PtOsRe8 (P-3m1)
functional: r²SCAN
depth of absorption at 30.4 nm by TDDFT: 29.1 nm
reflectance at 30.4 nm by TDDFT: 0.48 %
reflectance at 58.4 nm by TDDFT: 45.0 %

RuBa3O6 (P21/c)
functional: r²SCAN
depth of absorption at 30.4 nm by TDDFT: 25.0 nm
depth of absorption at 58.4 nm by TDDFT: 6.5 nm
reflectance at 30.4 nm by TDDFT: 1.07 %
reflectance at 58.4 nm by TDDFT: 10.5 %